{"compound": "germanium phosphide (GeP)", "system": "ultrathin sheet, two layers, parallel, P over P", "method": "HISS", "calculated lowest direct band-gap energy E_dir [eV]": 3.018}
{"compound": "changchengite (IrBiS)", "method": "TASK", "calculated lowest direct band-gap energy E_dir [eV]": 1.567}
{"compound": "GeTiO4", "space_group": "Pmmm", "system": "on the lattice of GeSiO4", "method": "MN15-L", "calculated lowest direct band-gap energy E_dir [eV]": 2.870}
{"compound": "NaHgSbO4", "space_group": "I-4", "method": "GGA-PBEsol", "calculated lowest direct band-gap energy E_dir [eV]": 1.251}
{"compound": "(110)-oriented CaAg2TeSe4 surface", "space_group": "Imma", "system": "5.7 Å film", "method": "DFT-LDA", "calculated lowest direct band-gap energy E_dir [eV]": 0.925}
{"compound": "In5AgSeS7", "space_group": "R3m", "system": "on the lattice of Sc5AgSeS7", "method": "HSE06 hybrid DFT", "calculated lowest direct band-gap energy E_dir [eV]": 1.239}
{"compound": "B4PAsSb2", "space_group": "R3m", "system": "-0.5% uniaxial strain along [11-20]", "method": "GGA-PBEsol", "calculated lowest direct band-gap energy E_dir [eV]": 1.246}
{"compound": "BeTe", "space_group": "F-43m", "system": "-0.75% uniaxial strain along [110]", "method": "HSE06 hybrid DFT", "calculated lowest direct band-gap energy E_dir [eV]": 4.393, "strain energy [meV/atom]": 0.470, "uniaxial normal stress (compression negative) [GPa]": -0.845, "experiment": "unstrained BeTe (F-43m): smallest direct gap = 4.2 eV"}